Computed values

## Hf2ZrTiN (space group P4/mmm)
DFT-r2SCAN results
unsigned quadrupole coupling constant (QCC) of Zr: 49.8 MHz
highest-frequency Zr NQR line: 14.9 MHz
Vzz at the Ti nucleus: -0.76 ×10²¹ V/m²
Ti-site field-gradient asymmetry parameter: 0.00
unsigned quadrupole coupling constant (QCC) of Ti: 4.51 MHz
highest-frequency Ti NQR line: 0.967 MHz

## Na4EuGe2Te6 (space group C2)
r²SCAN+rVV10 results
unsigned quadrupole coupling constant (QCC) of Ge: 21.2 MHz
highest-frequency Ge NQR line: 3.53 MHz

## Mn2NiGa martensite (space group #119)
DFT-r2SCAN results
unsigned quadrupole coupling constant (QCC) of Ga: 1.29 MHz
highest-frequency Ga NQR line: 0.646 MHz

## BaCuVS3 (space group Cmcm)
DFT-r2SCAN results
unsigned quadrupole coupling constant (QCC) of Cu: 9.51 MHz
highest-frequency Cu NQR line: 4.77 MHz
Vzz at the V nucleus: -5.40 ×10²¹ V/m²
V-site field-gradient asymmetry parameter: 0.20
unsigned quadrupole coupling constant (QCC) of V: 6.79 MHz
highest-frequency V NQR line: 1.45 MHz

## tetragonal Ag1 Ba1 Mg2 Pt1 (space group #107)
DFT-r2SCAN results
unsigned quadrupole coupling constant (QCC) of Mg: 5.81 MHz
highest-frequency Mg NQR line: 1.72 MHz
Vzz at the Ag nucleus: -10.6 ×10²¹ V/m²
Ag-site field-gradient asymmetry parameter: 0.00

## trigonal H2 Mg4 Ni1 O6 (space group #164)
r²SCAN+U+rVV10 results
unsigned quadrupole coupling constant (QCC) of H: 0.319 MHz
highest-frequency H NQR line: 0.239 MHz

## Sc2HfAg (space group P4/mmm)
DFT-r2SCAN results
unsigned quadrupole coupling constant (QCC) of Hf: 433 MHz
highest-frequency Hf NQR line: 92.9 MHz
Vzz at the Ag nucleus: -5.04 ×10²¹ V/m²
Ag-site field-gradient asymmetry parameter: 0.00

## Ni5AlAs2 (space group Immm)
DFT-r2SCAN results
unsigned quadrupole coupling constant (QCC) of As: 90.3 MHz
highest-frequency As NQR line: 45.7 MHz

## tetragonal Cu2 Lu1 Si2 (space group #139)
DFT-r2SCAN results
unsigned quadrupole coupling constant (QCC) of Cu: 6.24 MHz
highest-frequency Cu NQR line: 3.12 MHz
Vzz at the Si nucleus: 0.77 ×10²¹ V/m²
Si-site field-gradient asymmetry parameter: 0.00

## orthorhombic Cr1 Ni1 Pt3 (space group #63)
DFT-r2SCAN results
unsigned quadrupole coupling constant (QCC) of Ni: 13.4 MHz
highest-frequency Ni NQR line: 7.65 MHz

## RbCaYBr6 (space group P-31c)
r²SCAN+rVV10 results
unsigned quadrupole coupling constant (QCC) of Br: 53.6 MHz
highest-frequency Br NQR line: 30.1 MHz

## Mg3Pt4B3 (space group I-43d)
DFT-r2SCAN results
unsigned quadrupole coupling constant (QCC) of B: 0.838 MHz
highest-frequency B NQR line: 0.419 MHz

## rhombohedral B2 Ca2 Pt7 Sr1 (space group #166)
DFT-r2SCAN results
unsigned quadrupole coupling constant (QCC) of Ca: 0.097 MHz
highest-frequency Ca NQR line: 0.021 MHz
B-site field-gradient asymmetry parameter: 0.00

## orthorhombic O13 Pb4 Ta2 Ti2 (space group #44)
DFT-r2SCAN results
unsigned quadrupole coupling constant (QCC) of Ta: 862 MHz
highest-frequency Ta NQR line: 183 MHz

## rhombohedral In1 K1 O8 Se2 (space group #148)
DFT-r2SCAN results
unsigned quadrupole coupling constant (QCC) of In: 38.9 MHz
highest-frequency In NQR line: 6.48 MHz
Vzz at the Se nucleus: -6.87 ×10²¹ V/m²
Se-site field-gradient asymmetry parameter: 0.00

## cubic Ga2 N1 V3 (space group #213)
DFT-r2SCAN results
unsigned quadrupole coupling constant (QCC) of Ga: 17.0 MHz
highest-frequency Ga NQR line: 8.50 MHz
Vzz at the N nucleus: -0.80 ×10²¹ V/m²
N-site field-gradient asymmetry parameter: 0.00
unsigned quadrupole coupling constant (QCC) of N: 0.397 MHz
highest-frequency N NQR line: 0.297 MHz

## monoclinic Au2 Cu2 Ga1 (space group #15)
DFT-r2SCAN results
unsigned quadrupole coupling constant (QCC) of Ga: 12.8 MHz
highest-frequency Ga NQR line: 6.46 MHz

## monoclinic Bi2 Mg1 O6 Ru1 (space group #14)
DFT-r2SCAN results
unsigned quadrupole coupling constant (QCC) of Mg: 4.75 MHz
highest-frequency Mg NQR line: 1.35 MHz
Vzz at the Ru nucleus: 8.50 ×10²¹ V/m²
Ru-site field-gradient asymmetry parameter: 0.25
unsigned quadrupole coupling constant (QCC) of Ru: 94.6 MHz
highest-frequency Ru NQR line: 28.0 MHz

## orthorhombic P2 Rb2 Ti1 (space group #72)
r²SCAN+rVV10 results
unsigned quadrupole coupling constant (QCC) of Ti: 30.9 MHz
highest-frequency Ti NQR line: 6.63 MHz
Vzz at the P nucleus: 3.98 ×10²¹ V/m²
P-site field-gradient asymmetry parameter: 0.26

## monoclinic Al1 Ca2 O6 Ru1 (space group #12)
DFT-r2SCAN results
unsigned quadrupole coupling constant (QCC) of Al: 0.490 MHz
highest-frequency Al NQR line: 0.145 MHz
Vzz at the Ru nucleus: 0.62 ×10²¹ V/m²
Ru-site field-gradient asymmetry parameter: 0.92
unsigned quadrupole coupling constant (QCC) of Ru: 6.91 MHz
highest-frequency Ru NQR line: 1.85 MHz

## BaNiCuZn (space group R3m)
DFT-r2SCAN results
unsigned quadrupole coupling constant (QCC) of Ni: 16.1 MHz
highest-frequency Ni NQR line: 8.06 MHz
Vzz at the Cu nucleus: 6.67 ×10²¹ V/m²
Cu-site field-gradient asymmetry parameter: 0.00
unsigned quadrupole coupling constant (QCC) of Cu: 35.5 MHz
highest-frequency Cu NQR line: 17.7 MHz

## tetragonal praseodymium oxybromide (space group #129)
DFT-r2SCAN results
unsigned quadrupole coupling constant (QCC) of Br: 31.8 MHz
highest-frequency Br NQR line: 15.9 MHz

## NaYbGeO4 (space group Pnma)
DFT-r2SCAN results
unsigned quadrupole coupling constant (QCC) of Ge: 27.5 MHz
highest-frequency Ge NQR line: 4.24 MHz

## MoHC2O3Cl6 (space group P-1)
r²SCAN+U+rVV10 results
unsigned quadrupole coupling constant (QCC) of H: 0.222 MHz
highest-frequency H NQR line: 0.173 MHz

## tetragonal In1 Mg2 Pd5 Si2 (space group #127)
DFT-r2SCAN results
unsigned quadrupole coupling constant (QCC) of In: 22.1 MHz
highest-frequency In NQR line: 3.68 MHz
Vzz at the Si nucleus: -1.66 ×10²¹ V/m²
Si-site field-gradient asymmetry parameter: 0.22

## tetragonal Br2 Cl4 Rb2 Ti1 (space group #139)
r²SCAN+rVV10 results
unsigned quadrupole coupling constant (QCC) of Ti: 12.2 MHz
highest-frequency Ti NQR line: 2.61 MHz
Vzz at the Br nucleus: 18.1 ×10²¹ V/m²
Br-site field-gradient asymmetry parameter: 0.00
unsigned quadrupole coupling constant (QCC) of Br: 135 MHz
highest-frequency Br NQR line: 67.5 MHz

## monoclinic Al1 Ba1 H4 I1 (space group #12)
DFT-r2SCAN results
unsigned quadrupole coupling constant (QCC) of Al: 5.94 MHz
highest-frequency Al NQR line: 1.76 MHz
Vzz at the I nucleus: -7.27 ×10²¹ V/m²
I-site field-gradient asymmetry parameter: 0.29
unsigned quadrupole coupling constant (QCC) of I: 121 MHz
highest-frequency I NQR line: 35.7 MHz

## hexagonal sodium tricyanomelaminate trihydrate (space group #190)
r²SCAN+rVV10 results
unsigned quadrupole coupling constant (QCC) of O: 8.56 MHz
highest-frequency O NQR line: 2.33 MHz

## orthorhombic B2 Co1 Ir2 Lu1 (space group #65)
DFT-r2SCAN results
unsigned quadrupole coupling constant (QCC) of Co: 13.1 MHz
highest-frequency Co NQR line: 2.75 MHz
B-site field-gradient asymmetry parameter: 0.11

## orthorhombic Cr1 In1 Mn1 S4 (space group #74)
DFT-r2SCAN results
unsigned quadrupole coupling constant (QCC) of In: 50.0 MHz
highest-frequency In NQR line: 8.09 MHz
Vzz at the Cr nucleus: -1.05 ×10²¹ V/m²
Cr-site field-gradient asymmetry parameter: 0.57
unsigned quadrupole coupling constant (QCC) of Cr: 3.81 MHz
highest-frequency Cr NQR line: 2.01 MHz

## V2N (space group Pbcn)
DFT-r2SCAN results
unsigned quadrupole coupling constant (QCC) of N: 0.096 MHz
highest-frequency N NQR line: 0.087 MHz

## orthorhombic Cu1 La1 Si1 (space group #71)
DFT-r2SCAN results
unsigned quadrupole coupling constant (QCC) of Cu: 49.1 MHz
highest-frequency Cu NQR line: 24.6 MHz
Vzz at the Si nucleus: 2.16 ×10²¹ V/m²
Si-site field-gradient asymmetry parameter: 0.00